Simulation summary

Na2MnSnS4 (P2/m), element: Mn / r2SCAN+U+V / average linear-response Hubbard U (r2SCAN) 5.43 eV / metal–ligand ⟨V⟩ (LR, r2SCAN) 0.34 eV